DFT results

| Crystal | Space group | Functional | Result |
|---|---|---|---|
| In$_3$Ga$_3$P$_2$As$_4$ | Cm | DFT (PBEsol) | conventional cell volume 587.9 Å³; number of formula units Z 2 |
| LuAlH$_6$ | R$\bar{3}$m | MACE-MPA-0+D3(BJ) (machine-learned potential) | volume of the conventional unit cell (hexagonal axes, 24 atoms) 184.6 Å³ |
| In$_3$NAsSb | P3m1 | DFT (PBEsol) | volume of the conventional unit cell 304.6 Å³; number of atoms in the cell 12; volume per atom 25.38 Å³ |
| La4Te2Br3 | P-3m1 | optB86b-vdW | unit cell volume (9 atoms) 293.6 Å³ |
| LiGd2Cu | Fm-3m | DFT (PBE) | unit cell volume 370.4 Å³; number of atoms in the cell 16 |
| Cs3KNiO4 | Cm | HSE06 hybrid DFT | unit cell volume (Z = 2) 416.1 Å³; volume per atom 23.12 Å³ |
| Hf3NbN4 | Pm-3m | PET-OMAD-S (machine-learned potential) | unit cell volume 89.24 Å³; number of atoms in the cell 8 |
| Ba$_2$Mg$_3$Al | R$\bar{3}$m | SevenNet-0 (machine-learned potential) | unit cell volume (hexagonal axes) 559.4 Å³; number of formula units Z 3 |
| Ag | Fm-3m | DFT (PBE) | unit-cell volume (4 atoms) 71.34 Å³ |
| Zr$_3$SiO$_8$ | I$\bar{4}$2m | rigid-ion Morse (force field) | unit cell volume 262.1 Å³; number of atoms in the cell 24 |
| WRuCoIr | Pmmm | HSE06 hybrid DFT | volume of the unit cell (Z = 1) 52.70 Å³ |
| Y$_5$Sc$_3$As$_2$P$_6$ | R$\bar{3}$m | DFT (PBEsol) | volume of the unit cell (hexagonal axes, Z = 3) 1007 Å³; volume per atom 20.97 Å³ |